[r2SCAN0] Cu2MnIn (Fm-3m): unit cell volume (Z = 4) = 244.3 Å³, volume per atom = 15.27 Å³
[r2SCAN+rVV10] Na3Al7P8 (P3m1): unit cell volume = 380.3 Å³, number of atoms in the cell = 18
[SevenNet-0 (machine-learned potential)] Bi4Te2Se (R-3m): unit cell volume (hexagonal axes) = 728.2 Å³, number of formula units Z = 3, volume per atom = 34.67 Å³
[PBEsol] zinc blende ZnTe: unit cell volume (8 atoms) = 222.5 Å³
[SOGGA11] TaMo5 (C2/m): unit cell volume = 191.4 Å³, number of formula units Z = 2, volume per atom = 15.95 Å³
[LDA] Al4Se3S (P3m1): unit cell volume = 185.9 Å³, number of atoms in the cell = 8
[r2SCAN] LiMgPaS4 (Imma): unit cell volume (Z = 4) = 639.5 Å³
[WC] KRbLaBiSe4 (P2/m): unit cell volume (8 atoms) = 255.3 Å³
[rigid-ion Morse (force field)] Ge3SiO8 (Immm): unit cell volume = 219.5 Å³, number of formula units Z = 2
[SevenNet-l3i5 (machine-learned potential)] CuCo2Ge2 (Pmma): unit cell volume (10 atoms) = 129.6 Å³, volume per atom = 12.96 Å³
[r2SCAN] InAlSb2 (I-42d): unit cell volume = 513.1 Å³, number of formula units Z = 4, volume per atom = 32.07 Å³
[r2SCAN] Mn3Ga4 (Immm): unit cell volume = 209.9 Å³, number of atoms in the cell = 14